When Bi<sub>2</sub>FeO<sub>6</sub> in P4<sub>2</sub>/mnm, no. 136 is calculated with r²SCAN+U, the density is 8.03 g/cm³, the energy above competing phases is 65 meV/atom and the states at Fermi level is 0.20 per eV per atom.